First-principles data

C_N in WN18 (P-3) was studied in the study of a defect (r²SCAN+rVV10, along one configuration coordinate), where its defect Huang-Rhys factor S equals 10.6 and its room-temperature spectral width of the acceptor emission equals 0.45 eV.